Q: What does r2SCAN+rVV10 give for C₁₀H₇F₂MnO₂ in P1̄, no. 2?
A: The energy above hull is 432 meV/atom, the cohesive energy is 5.05 eV/atom and the density is 1.87 g/cm³.

Task: estimate the r2SCAN + spin-orbit coupling result for holes in Ag2Bi2O2SeS in P4mm (remark: The undoped crystal's own electrons and holes change the coefficient by 10 μV/K or more up to 10¹⁸ per cm³ at 600 K and up to 10¹⁹ at 900 K, and the second set's often at heavier doping and lower temperature too. Those values, of which some even have their sign reversed, hang on the gap, and on giving electrons and holes the same relaxation time. r2SCAN usually makes a gap too narrow. HSE06 gives these bands a gap of 0.92 eV).
Answer: Seebeck coefficient at 600 K (doping 1e+18 per cm³) 527 μV/K, Seebeck coefficient at 600 K (doping 1e+19 per cm³) 478 μV/K, Seebeck coefficient at 600 K (doping 1e+20 per cm³) 290 μV/K and Seebeck coefficient at 600 K (doping 1e+21 per cm³) 136 μV/K

Q: What does r2SCAN + spin-orbit coupling give for Ba2LaSnS5 in Cmc21 (remark: The undoped crystal's own electrons and holes change the coefficient by 10 μV/K or more up to 10²¹ per cm³ at 300 K, up to 10²¹ at 600 K and up to 10²¹ at 900 K, and the second set's often at heavier doping and lower temperature too. Those values, of which some even have their sign reversed, hang on the overlap, and on giving electrons and holes the same relaxation time. r2SCAN can close a real gap. HSE06 gives these bands no gap)?
A: The undoped Seebeck coefficient (300 K) is 2 μV/K, the undoped Seebeck coefficient (600 K) is 4 μV/K and the undoped Seebeck coefficient (900 K) is 6 μV/K.

Task: estimate the r²SCAN result for Li₄TaO₅ in I4/m, no. 87.
Answer: Curie temperature 159 K, mean field temperature 303 K, Curie Weiss temperature 303 K and magnon bandwidth 1270 meV

Q: What does r²SCAN give for pyrochlore Ca₂Nb₂O₇?
A: The bulk over shear modulus is 1.54, the longitudinal sound speed is 8.09 km/s, the transverse sound speed is 4.77 km/s, the mean sound speed is 5.29 km/s, the Debye temperature is 671 K and the minimum lattice thermal conductivity is 1.8 W/(m K).

Q: What does r²SCAN give for Pd₈Au₂Te in C2/m, no. 12?
A: The colour CIELAB (L*) is 83, the colour CIELAB (a*) is 0.00, the colour CIELAB (b*) is 4 and the colour CIELAB (C*) is 4.

Q: What does r²SCAN give for NaPO3NH3 in P63?
A: The electron Frohlich coupling is 2.40, the electron polaron binding is 170 meV, the electron polaron mass is 0.82 m_e, the hole Frohlich coupling is 11.8 and the mean longitudinal polar phonon is 68 meV.

Task: estimate the r²SCAN result for a self-trapped hole (STH) in Ca(OH)Cl in P6₃mc, no. 186.
Answer: trapping energy 0.86 eV, level above valence band 2.78 eV and distortion energy 1.92 eV

Task: estimate the r2SCAN+rVV10 result for K2VS3 in P-1.
Answer: distance to the next valence band 1.18 eV

Task: estimate the r2SCAN+rVV10 result for La₂YSb₃ in C2/m, no. 12.
Answer: field gradient Vzz (Y) -0.12 ×10²¹ V/m² and field gradient's asymmetry (Y) 0.80

Q: What does r²SCAN give for Hf₂Zr₂TiO₁₀ in R3m, no. 160?
A: The hole mass (harmonic mean over directions) is 0.829 m_e.

Task: estimate the HSE result for InGa4P2As3 in R3m (at 2 GPa).
Answer: lowest optical phonon at the zone centre (negative if imaginary) 43.76 cm⁻¹

Q: What does r2SCAN+rVV10 give for BiPtTe in P3m1?
A: The shear modulus is 19.0 GPa, the Young's modulus is 51.3 GPa, the Poisson ratio is 0.35, the density is 11.4 g/cm³, the hydrostatic bulk modulus is 56.2 GPa and the universal anisotropy index is 1.4.
As measured, BiPtTe (maslovite, Pa-3) has a density of 11.81 g/cm³ (calculated from X-ray cell).

Q: What does r²SCAN give for Mn₃Pd₇Cu₂ in Fmmm, no. 69?
A: The states at the Fermi level is 0.35 per eV per atom.

Task: estimate the mBEEF result for Zr₂Te in P3̄m1, no. 164.
Answer: computed band gap 0.00 eV

Q: What does r²SCAN give for a nearest-neighbor Ti_Mo–N_S pair in molybdenite (MoS₂) in P6₃/mmc, no. 194?
A: The transition level above valence band (-1/-2) is 0.67 eV.